Q: What does r2SCAN + spin-orbit coupling give for tetragonal Sr$_{4}$PtTi$_{3}$O$_{12}$ (P4/m) (remark: The undoped crystal's own electrons and holes change the coefficient by 10 μV/K or more up to 10¹⁸ per cm³ at 900 K, and the second set's often at heavier doping and lower temperature too. Those values hang on the gap, and on giving electrons and holes the same relaxation time. r2SCAN usually makes a gap too narrow. HSE06 gives these bands a gap of 2.66 eV)?
A: The undoped Seebeck coefficient (a, 900 K) is -702 μV/K and the undoped Seebeck coefficient (c, 900 K) is -581 μV/K.

Task: estimate the r2SCAN + spin-orbit coupling result for marcasite iron(II) disulfide (Pnnm) (remark: The undoped crystal's own electrons and holes change the coefficient by 10 μV/K or more up to 10¹⁸ per cm³ at 900 K, and the second set's often at heavier doping and lower temperature too. Those values hang on the gap, and on giving electrons and holes the same relaxation time. r2SCAN usually makes a gap too narrow. HSE06 gives these bands a gap of 2.23 eV).
Answer: undoped Seebeck coefficient (a, 900 K) -174 μV/K, undoped Seebeck coefficient (b, 600 K) -226 μV/K, undoped Seebeck coefficient (b, 900 K) -242 μV/K, undoped Seebeck coefficient (c, 600 K) -235 μV/K and undoped Seebeck coefficient (c, 900 K) -171 μV/K